Simulation summary

## CuMgO2 (space group I4_1/amd)
r2SCAN meta-GGA results
K<sub>0</sub>: 153 GPa

## NaBaBO<sub>3</sub> (space group C2/m, #12), CB electrons
r²SCAN with spin–orbit coupling results
Seebeck coefficient at 900 K and a carrier concentration of 1e+18 cm⁻³: -575 μV/K
Seebeck coefficient at 900 K and a carrier concentration of 1e+19 cm⁻³: -378 μV/K
Seebeck coefficient at 900 K and a carrier concentration of 1e+20 cm⁻³: -190 μV/K
Seebeck coefficient at 900 K and a carrier concentration of 1e+21 cm⁻³: -57 μV/K

## film of platinum silicide (101) on MgPd(110)
r²SCAN+rVV10 results
work of separation W<sub>sep</sub>: 2.58 J/m^2
shortest interatomic distance across the interface: 2.40 Å
contact potential difference Φ(PtSi) − Φ(MgPd): 0.87 eV

## B3 ZnO, Li replacing Zn (Li<sub>Zn</sub>), in the growth limit that most favours this defect
r²SCAN with HSE06 band edges results
remark: further charges may be stable
defect formation energy at mid-gap: 0.86 eV